AlB2N2P (I-4m2, tetragonal), -1.2% biaxial strain in the (001) plane by GGA-PBEsol => strain perpendicular to the (001) plane 0.818 %
rutile ZnF2 (P42/mnm), +2% biaxial strain in the (001) plane by GGA-PBEsol => strain perpendicular to the (001) plane -1.778 %
NiSi3P4 (I-42m, tetragonal), -1.5% biaxial strain in the (001) plane by GGA-PBEsol => strain perpendicular to the (001) plane 1.443 %
HgMgS2 (P-4m2, tetragonal), +2% biaxial strain in the (001) plane by GGA-PBEsol => strain perpendicular to the (001) plane -3.256 %